Compound  Space group  Method  Result
In2AgNi2Co3  R3m  PBEsol  unit cell volume (hexagonal axes) 322.9 Å³; number of atoms in the cell 24
Mo2Nb3HfGe4  Amm2  PET-OMat-S (machine-learned potential)  unit cell volume 335.5 Å³; number of formula units Z 2